{"compound": "rock-salt YSe", "space_group": "Fm-3m", "system": "(111) surface, ending in Y over Se and, on the other side, ending in Se over Y", "method": "r2SCAN meta-GGA", "mean specific surface energy [J m-2]": 1.03, "mean direction-averaged surface stress (tensile positive) [N/m]": 0.7}
{"compound": "AlCu7(111) surface", "space_group": "Fm-3m, no. 225", "system": "Cu3Al-terminated, with 4 Cu beneath and, on the other side, terminated by 4 Cu, with Cu3Al beneath", "method": "r2SCAN meta-GGA", "mean specific surface energy [J m-2]": 1.54, "mean direction-averaged surface stress (tensile positive) [N/m]": 2.1}